tetragonal ZnCuSe<sub>2</sub> [I-42d, #122] | r²SCAN | magnetic moment: 0.00 μB/formula unit
Hf15NbO32 [P1] | r²SCAN (remark: the magnetic order is undecided) | magnetic moment: 1.00 μB/formula unit
orthorhombic OsCoW<sub>2</sub>B<sub>2</sub> [Pmc2<sub>1</sub>, #26] | r²SCAN | magnetic moment: 0.00 μB/formula unit
cubic NaRb<sub>3</sub>CsI<sub>3</sub> [Pm-3m, #221] | r2SCAN+rVV10 | magnetic moment: 0.00 μB/formula unit
rhombohedral OsCuO<sub>3</sub> [R-3c, #167] | r2SCAN+U | magnetic moment: 0.00 μB/formula unit
orthorhombic Rh<sub>3</sub>B [Cmcm, #63] | r²SCAN | magnetic moment: 1.2 μB/formula unit
monoclinic MnNa<sub>3</sub>F<sub>6</sub> [P2<sub>1</sub>/c, #14] | r2SCAN+U (remark: the magnetic order is undecided) | magnetic moment: 4.0 μB/formula unit
tetragonal InPt<sub>7</sub>Sb<sub>2</sub> [I4/mmm, #139] | r2SCAN+rVV10 | magnetic moment: 0.00 μB/formula unit
rhombohedral NaSbS<sub>2</sub> [R-3m, #166] | r²SCAN | magnetic moment: 0.00 μB/formula unit
tetragonal AuNi<sub>6</sub>Ag [P4/mmm, #123] | LDA (remark: another spin order may be lower) | magnetic moment: 2.85 μB/formula unit
MnInCd [Pmmm] | HSE06 | magnetic moment: 0.00 μB/formula unit
tetragonal Co<sub>2</sub>CrGe [P4/mmm, #123] | PBEsol+SOC | magnetic moment: 4.00 μB/formula unit
cubic Cr<sub>4</sub>InCuS<sub>8</sub> [F-43m, #216] | LDA (remark: other calculations of this phase find no net moment) | magnetic moment: 11.83 μB/formula unit
monoclinic Sr<sub>3</sub>S<sub>5</sub>H<sub>4</sub> [C2, #5] | r2SCAN+rVV10 | magnetic moment: 0.00 μB/formula unit
Mo5Re2C5 [P-6m2] | r²SCAN | magnetic moment: 0.00 μB/formula unit
monoclinic TlBF<sub>6</sub> [P2<sub>1</sub>/c, #14] | r2SCAN+rVV10 | magnetic moment: 0.00 μB/formula unit